Computed values

Crystal; Space group; Theory; Unit cell volume [Å³]; Number of formula units Z; Volume per atom [Å³]
Ba3SrHf2Se4S4; P1; WC; 432.8; 1; 30.91